Simulation summary

MS1 predicts that a Si-on-In substitution (site 1 of 2) in triclinic Cu1 In1 S5 Zn3 in No. 1 (1 in 4) has a net spin moment of the cell of 0.999 μB and a largest spin moment on one atom of 0.218 μB.

DFT-PBEsol gives a neutral Cs interstitial in trigonal Cs1 O8 S2 V1 in No. 147 (36-atom cell) a net spin moment of the cell of 7 μB and a largest spin moment on one atom of 1.836 μB.

optB86b-vdW gives a Bi-on-Mg substitution in tetragonal ordered Mg0.4Cd0.2Zn0.4Te in No. 119 (1 in 6) a net spin moment of the cell of 1 μB and a largest spin moment on one atom of 0.366 μB.

r²SCAN+D3(BJ) gives neutral Li in an interstitial position in triclinic B1 S1 Se1 in No. 2 (36-atom cell) a net spin moment of the cell of 1 μB and a largest spin moment on one atom of 0.206 μB.